Eu2RuH6 (Fm-3m), (110) surface, 7.8 Å film by DFT (PBEsol) => net spin moment 1.6 μB per atom
tetragonal Ni12 Si3 Ti1 (P4/mmm) by r2SCAN meta-GGA => small-sphere absorption in water over the 400–700 nm range 13 μm²/μm³, small-sphere absorption in water over the 700–1350 nm range 2.4 μm²/μm³